Computed values

[r2SCAN+U] Ba2VSi2O8 (P4bm), neutral O vacancy, site 2a at 0 0 0.77, O-rich: total magnetic moment change ΔM = 2 μB
[r2SCAN] SrNb4O11 (P6322), neutral Sr vacancy, Sr-rich: total magnetic moment change ΔM = 0.0 μB